We ran HSE06 on K₂OsBr₆ [C2/m, No. 12] and found that its conventional cell volume is 586.8 Å³, its number of atoms in the cell is 18 and its volume per atom is 32.60 Å³. When CdZn₃Se₃Te [Cm, No. 8] is calculated with Stillinger-Weber (force field), the volume of the conventional unit cell is 405.5 Å³ and the number of formula units Z is 2. We ran PBE on LuPtAl₂ [Cmcm, No. 63] and found that its cell volume V (Z = 4) is 295.7 Å³. We ran PBEsol on SrCaSn3O8 [Cm] and found that its unit-cell volume is 373.0 Å³ and its number of atoms in the cell is 26. We ran MACE-MPA-0 (machine-learned potential) on AgCuHgSnS4 [I-4] and found that its unit cell volume (Z = 2) is 378.1 Å³ and its volume per atom is 23.63 Å³. When ZrTi2N4 [Cmcm] is calculated with PBEsol, the unit cell volume is 284.8 Å³ and the number of atoms in the cell is 28. We ran HSEsol on Pb₁₅CrTe₁₆ [Im3̄m, No. 229] and found that its unit-cell volume (Z = 2) is 2093 Å³ and its volume per atom is 32.71 Å³. We ran r2SCAN on La₃Ir₂Ga₄ [C2/m, No. 12] and found that its unit cell volume is 403.9 Å³, its number of atoms in the cell is 18 and its volume per atom is 22.44 Å³. We ran WC on Y₂NiP [Amm2, No. 38] and found that its unit cell volume is 157.0 Å³ and its number of formula units Z is 2. We ran PBEsol on Pt₅Al [P4/mmm, No. 123] and found that its cell volume is 88.31 Å³ and its number of atoms in the cell is 6. We ran r2SCAN on ScMo₂N₃ [R32, No. 155] and found that its volume of the conventional unit cell (hexagonal axes) is 185.0 Å³ and its number of atoms in the cell is 18. We ran Stillinger-Weber (force field) on zinc-blende ZnS [F-43m] and found that its cell volume V is 158.0 Å³ and its number of formula units Z is 4.